DFT results

Calculations on the rhombohedral Gd6IrO12 (11-20) surface (#148) (Gd termination above O, from the bulk band edges) with r2SCAN meta-GGA yield a surface electron affinity of 2.95 eV.